DFT results

compound & symmetry & functional & unit cell volume (Z = 2) [Å³] \\
\hline
SnPbGe2 & Pm & PBEsol & 238.5 \\